DFT results

| compound | symmetry | method | remark | mean electron mass [electron masses] |
|---|---|---|---|---|
| Ba$_2$MgSi$_2$O$_7$ | P-42$_1$m, No. 113 | DFT-r2SCAN | - | 0.50 |
| queitite (Pb$_4$Zn$_2$Si$_3$O$_{11}$(SO$_4$)) | - | DFT-r2SCAN | - | 1.50 |
| Sr4SSe3 | P4/mmm | DFT-r2SCAN | doubtful | 0.40 |
| CaTiIrAl | F-43m | DFT-r2SCAN | doubtful | 1.08 |
| Y$_2$HgS$_4$ | Fd-3m, No. 227 | r²SCAN+rVV10 | - | 0.16 |
| Co2Mn3Ti(PO4)6 | P1 | r²SCAN+U | - | 1.30 |
| HfS2Cl2 | P-1 | HLE17 | - | 3.18 |
| Cu2ZnGa2Se2S3 | Cm | DFT-r2SCAN | - | 0.14 |